Task: estimate the r2SCAN result for AlLaCa2 (P4mm).
Answer: unscreened Drude plasma energy 1.64 eV, smallest principal Drude plasma energy ħω_p 1.58 eV, ħω of the lowest plasmon 10.49 eV, negative of the ratio of the real to the imaginary part of the permittivity at 633 nm 0.83, solar absorptance of an opaque sample 37 % and fraction of daylight transmitted by a 10-nm-thick film 38 %

Q: What does r2SCAN give for MgRh4Se8 (F-43m)?
A: The unscreened Drude plasma energy is 1.60 eV, the ħω of the lowest plasmon is 19.93 eV, the solar absorptance of an opaque sample is 60 %, the fraction of daylight transmitted by a 10-nm-thick film is 30 % and the mean imaginary dielectric constant ε₂ due to interband transitions at wavelengths of 800 to 2500 nm is 9.7.

Q: What does r2SCAN give for GaIrSr (P-6m2)?
A: The unscreened Drude plasma energy is 4.48 eV, the smallest principal Drude plasma energy ħω_p is 2.97 eV, the ħω of the lowest plasmon is 6.47 eV, the negative of the ratio of the real to the imaginary part of the permittivity at 633 nm is 0.01, the solar absorptance of an opaque sample is 46 % and the fraction of daylight transmitted by a 10-nm-thick film is 23 %.

Task: estimate the r2SCAN result for Mo3TaZr2 (R-3m).
Answer: unscreened Drude plasma energy 4.57 eV, smallest principal Drude plasma energy ħω_p 4.05 eV, ħω of the lowest plasmon 10.15 eV, solar absorptance of an opaque sample 36 %, fraction of daylight transmitted by a 10-nm-thick film 11 % and width of the photon-energy range with hyperbolic dispersion 0.00 eV

Q: What does r2SCAN give for Pt5PdCo4 (P4/mmm)?
A: The unscreened Drude plasma energy is 6.51 eV, the smallest principal Drude plasma energy ħω_p is 5.04 eV, the negative of the ratio of the real to the imaginary part of the permittivity at 633 nm is 0.43, the solar absorptance of an opaque sample is 29 %, the fraction of daylight transmitted by a 10-nm-thick film is 17 % and the width of the photon-energy range with hyperbolic dispersion is 0.00 eV.

Task: estimate the r2SCAN result for Ru6Sc5Si (Immm).
Answer: unscreened Drude plasma energy 4.17 eV, smallest principal Drude plasma energy ħω_p 3.12 eV, ħω of the lowest plasmon 12.02 eV, solar absorptance of an opaque sample 41 %, fraction of daylight transmitted by a 10-nm-thick film 35 % and width of the photon-energy range with hyperbolic dispersion 0.00 eV

Q: What does r2SCAN give for Zr8C2N3 (C2/m)?
A: The unscreened Drude plasma energy is 2.80 eV, the smallest principal Drude plasma energy ħω_p is 2.60 eV, the ħω of the lowest plasmon is 17.05 eV, the solar absorptance of an opaque sample is 49 %, the fraction of daylight transmitted by a 10-nm-thick film is 34 % and the width of the photon-energy range with hyperbolic dispersion is 0.00 eV.

Q: What does r2SCAN give for GaMg4Ca5 (P4/mmm)?
A: The unscreened Drude plasma energy is 4.95 eV, the smallest principal Drude plasma energy ħω_p is 4.55 eV, the ħω of the lowest plasmon is 10.12 eV, the negative of the ratio of the real to the imaginary part of the permittivity at 633 nm is 0.83, the solar absorptance of an opaque sample is 31 % and the fraction of daylight transmitted by a 10-nm-thick film is 42 %.

Task: estimate the r2SCAN result for Sc5MgZn3 (P63/mcm).
Answer: unscreened Drude plasma energy 2.31 eV, smallest principal Drude plasma energy ħω_p 2.14 eV, ħω of the lowest plasmon 13.36 eV, solar absorptance of an opaque sample 45 %, fraction of daylight transmitted by a 10-nm-thick film 35 % and width of the photon-energy range with hyperbolic dispersion 0.00 eV

Task: estimate the r2SCAN result for Au2AgPdLa4 (R-3m).
Answer: unscreened Drude plasma energy 4.56 eV, smallest principal Drude plasma energy ħω_p 4.35 eV, ħω of the lowest plasmon 10.89 eV, negative of the ratio of the real to the imaginary part of the permittivity at 633 nm 0.11, solar absorptance of an opaque sample 42 % and fraction of daylight transmitted by a 10-nm-thick film 33 %

Task: estimate the r2SCAN result for GaPt6Y (P4/mmm).
Answer: unscreened Drude plasma energy 4.32 eV, smallest principal Drude plasma energy ħω_p 4.22 eV, solar absorptance of an opaque sample 42 %, fraction of daylight transmitted by a 10-nm-thick film 16 %, width of the photon-energy range with hyperbolic dispersion 0.00 eV and mean imaginary dielectric constant ε₂ due to interband transitions at wavelengths of 800 to 2500 nm 30

Q: What does r2SCAN give for Zn6Ag5Pt (Immm)?
A: The unscreened Drude plasma energy is 7.60 eV, the smallest principal Drude plasma energy ħω_p is 6.95 eV, the ħω of the lowest plasmon is 11.13 eV, the negative of the ratio of the real to the imaginary part of the permittivity at 633 nm is 4.4, the solar absorptance of an opaque sample is 18 % and the fraction of daylight transmitted by a 10-nm-thick film is 56 %.

Task: estimate the r2SCAN result for MoNb4Ta2 (P-1).
Answer: unscreened Drude plasma energy 6.78 eV, smallest principal Drude plasma energy ħω_p 6.65 eV, ħω of the lowest plasmon 10.43 eV, negative of the ratio of the real to the imaginary part of the permittivity at 633 nm 0.16, solar absorptance of an opaque sample 31 % and fraction of daylight transmitted by a 10-nm-thick film 21 %

Q: What does r2SCAN give for Sn3Ni4Y2 (Cmce)?
A: The unscreened Drude plasma energy is 3.07 eV, the smallest principal Drude plasma energy ħω_p is 2.94 eV, the ħω of the lowest plasmon is 14.19 eV, the negative of the ratio of the real to the imaginary part of the permittivity at 633 nm is 0.04, the solar absorptance of an opaque sample is 44 % and the fraction of daylight transmitted by a 10-nm-thick film is 32 %.

Q: What does r2SCAN give for GaHf3 (Pm-3m)?
A: The unscreened Drude plasma energy is 3.94 eV, the ħω of the lowest plasmon is 17.47 eV, the negative of the ratio of the real to the imaginary part of the permittivity at 633 nm is 0.06, the solar absorptance of an opaque sample is 38 %, the fraction of daylight transmitted by a 10-nm-thick film is 19 % and the mean imaginary dielectric constant ε₂ due to interband transitions at wavelengths of 800 to 2500 nm is 49.

Q: What does r2SCAN give for Au4Cu3Ni2 (C2/m)?
A: The unscreened Drude plasma energy is 6.03 eV, the smallest principal Drude plasma energy ħω_p is 5.91 eV, the negative of the ratio of the real to the imaginary part of the permittivity at 633 nm is 0.58, the solar absorptance of an opaque sample is 33 %, the fraction of daylight transmitted by a 10-nm-thick film is 26 % and the width of the photon-energy range with hyperbolic dispersion is 0.00 eV.